DFT results

Ag3Pd3Sn2 [R3m], shear strain of +4.5% between the [0001] and [1-100] directions by DFT (r2SCAN) → calculated energy band gap 0.0 eV
FeBe3 [Pm-3m], (100) surface by DFT (r2SCAN) → surface energy per unit area 2.8 J/m^2
Pd5Ni2Sb [I4/mmm] by DFT (PBEsol) → formation energy per atom -0.2 eV/atom
Zr4CoPd [P4/mcc] by DFT (r2SCAN) → real permittivity ε′ at 633 nm -7.3, imaginary dielectric function ε2(633 nm) 22
KCuZrS3 [Cmcm], at 300 K by DFT (r2SCAN) → κ_lat (a axis) 4.1 W m⁻¹ K⁻¹, lattice thermal conductivity along the b axis 0.83 W m⁻¹ K⁻¹, lattice part of the thermal conductivity along c 2.9 W m⁻¹ K⁻¹
La3Re2O9 [P-1] by DFT (r2SCAN) → electron density-of-states effective mass 4.6 m₀, effective density of states in the conduction band at 300 K 2.5e+20 cm⁻³, energy separation between the two lowest conduction bands 0.25 eV, hole effective mass mh* 11 m₀, hole density-of-states effective mass 9.4 m₀, effective density of states in the valence band at 300 K 7.2e+20 cm⁻³
Sc2InGaN4 [Pm], fixed Sc2InAlN4 cell by SevenNet-l3i5 (machine-learned potential) → lowest optical-branch frequency at the BZ center (negative for an imaginary mode) 99.57 cm^-1
Ti3Mo2Ga [P4/mmm] by DFT (r2SCAN) → calculated energy band gap 0.0 eV